## Ti4PdAg (Cmmm, #65)
HSE06 results
remark: without LO-TO splitting
maximum zone-center phonon frequency (no LO-TO splitting): 323 cm⁻¹

## BaSeSO6 (R3, #146), -0.8% biaxial strain parallel to (0001)
r2SCAN+D3(BJ) results
remark: without LO-TO splitting
maximum zone-center phonon frequency (no LO-TO splitting): 1254 cm⁻¹